Simulation summary

Within r2SCAN+rVV10, BaAg2PuCl8 [P-1, triclinic] is found to have a spontaneous magnetization of 0.14 T.

A (110)-oriented surface of ordered Ta0.5Nb0.5O2 [C2/m, monoclinic] (top layer O, then O and Ta, from the bulk band edges) was studied in DFT-r2SCAN, where its surface electron affinity equals 3.38 eV.